Calculated properties

Q: What does PBE give for Ti$_3$InO$_6$ (R3) (remark: another spin order may be lower)?
A: The magnetic moment is 2.79 μB per formula unit.